{"compound": "Pd3AgAu4", "space_group": "I4/mmm, No. 139", "method": "r2SCAN", "L* value": 80, "a* (CIELAB colour)": 2, "yellowness (b*)": 7, "C*_ab": 7}